| Compound | Symmetry | Case | observed | Theory | Remark | Result |
|---|---|---|---|---|---|---|
| Mg3TeSe2 | Cc | - | - | r²SCAN | - | refractive index for light polarized at θ = 55° from z and φ = 0° from x 2.130; refractive index nb (E ∥ b) 2.131; refractive index for light polarized at θ = 35° from z and φ = 180° from x 2.133 |
| orthorhombic CuSbS2(001)/tetragonal Ga2AsP(001) [zincblende (100)] | - | - | - | r²SCAN+rVV10 with HSE06 band edges | - | hole barrier from CuSbS2 into Ga2AsP -0.17 eV; electron barrier from Ga2AsP into CuSbS2 -0.29 eV |
| a-HfO2 covered by largely disordered NiTa | - | - | - | r²SCAN | a learned potential made the glass; this method failed its lab check | Φm,eff 4.106 eV |
| NiPt2Zn intermetallic | Cmmm, no. 65 | - | - | r²SCAN | - | density of states at the Fermi level with spin-orbit coupling 0.58 per eV per atom; binding energy per atom relative to free atoms (SOC included) 4.44 eV/atom |
| cesium cadmium fluoride Cs4Cd3F10 | I4/mmm, no. 139 | - | - | r²SCAN | - | electron effective mass m* 0.53 m₀ |
| antifluorite Mg2C | - | nickel on the magnesium site, defect formation energy minimized over growth conditions | - | r²SCAN with HSE06 band edges | further charges may be stable | defect formation energy at the valence band maximum (q = -2) 4.24 eV |
| molybdenite (MoS2) | P63/mmc, no. 194 | molybdenum vacancy neighboring niobium on the molybdenum site | - | HSE | - | E(-/0) - E_VBM 0.13 eV; E_CBM - E(-/0) 1.31 eV |
| mercury rhodium sulfide HgRh2S4 | P2/m, no. 10 | - | - | r²SCAN | - | net spin moment 0.00 Bohr magnetons per atom |
| rubidium vanadium bromide RbV2Br8 | P-1, no. 2 | - | - | r²SCAN+U+rVV10 | - | Rb 4p orbital occupancy per atom 6.0; occupied Rb 4p band center relative to the Fermi level -10.38 eV; V 3d orbital occupancy per atom 3.5; occupied V 3d band center relative to the Fermi level -2.49 eV; Br 4p orbital occupancy per atom 5.4; occupied Br 4p band center relative to the Fermi level -2.57 eV |
| Cs6Br2Cl3F | C2/m, no. 12 | - | - | r²SCAN+rVV10 | - | m*_DOS (electrons) 0.42 m₀; 300 K effective density of conduction-band states NC 6.7e+18 cm^-3; energy distance from the lowest conduction band to the next 0.43 eV; mh 6.1 m₀; mh* (DOS) 14 m₀; effective density of states in the valence band at 300 K 1.3e+21 cm^-3 |
| Ba4Nb3O12 | P63mc | - | - | r²SCAN | - | heat of formation -3.04 eV/atom |
| SrLa2YSe4 | P2/m | - | - | r²SCAN+rVV10 | - | σ_abs/V for a small spherical nanoparticle in water at λ = 400–700 nm 23 μm²/μm³; σ_abs/V for a small spherical nanoparticle in water at λ = 700–1350 nm 28 μm²/μm³ |
| Al12W5O33 | R-3 | - | - | r²SCAN | - | crystallographic density Dx 6.38 g/cm^3; energy relative to the most stable decomposition products 31 meV atom⁻¹; cohesive energy (E_coh) 6.40 eV/atom |
| amorphous C30Si27N25B18 at 2.286 g/cm³ | - | - | - | r²SCAN with HSE06's shift | a learned potential made the glass; this method failed a lab check: refractive index | optical constant n at 633 nm 2.509 |
| AgPb4O4Cl | P4/n | - | - | r²SCAN+rVV10 | - | relative change in cell parameter a (%) for a relative volume change of 1% 0.25; percent change in lattice parameter c per 1% change in volume 0.51 |
| B1 MgSe | - | -3% [111] uniaxial strain | unstrained MgSe (halite type, Fm-3m): refractive index = 2.48 (at 589 nm) | HSE06+BSE | - | RI at 589 nm (incl. excitons) 2.766 |
| LaCoRuGa2 | I-4m2 | - | - | r²SCAN | - | wavelength at the reflectance minimum 400 nm; R_min at the reflectivity dip 43 % |
| VIr2Rh intermetallic | P4/mmm, no. 123 | - | - | RPA@r²SCAN | - | alloy formation enthalpy from the Pm-3m parent compounds VIr3 and VRh3 -7.163 meV atom⁻¹ |
| manganese neptunium tin sulfide MnNpSn2S5 | Cmc21, no. 36 | - | - | r²SCAN+rVV10 | - | minimum manganese–sulfur bond distance d_min 2.35 Å; minimum tin–sulfur bond distance d_min 2.63 Å; minimum neptunium–sulfur bond distance d_min 2.68 Å |
| MgBeSn2P4 | I-4 | Mg on Sn's site, site 2d at 0 0.5 0.75 | - | r²SCAN with HSE06 band edges | further charges may be stable | E(2-/-) - E_VBM 0.33 eV; E_CBM - E(2-/-) 1.55 eV |
| indium gallium fluoride In2GaF5 | C2/c, no. 15 | - | - | r²SCAN+rVV10 | - | elastic stiffness C46 -2.2 GPa |
| titanium tin oxide TiSn6O8 | I-4, no. 82 | (112) surface | - | r²SCAN+rVV10 | - | surface energy 0.52 J/m^2 |
| Li3Lu3ZnAg2 intermetallic | P-6, no. 174 | - | - | vdW-DF-cx | - | DOS near EF (about ±0.4 eV) 0.815 states/eV per atom |
| YZnAsO | P4/nmm, no. 129 | mobile holes (h⁺) | - | HSE06 + SOC | - | S (600 K, doping 1e+18 cm⁻³) 665 uV/K; S (600 K, doping 1e+19 cm⁻³) 467 uV/K; S (600 K, doping 1e+20 cm⁻³) 276 uV/K; S (600 K, doping 1e+21 cm⁻³) 102 uV/K |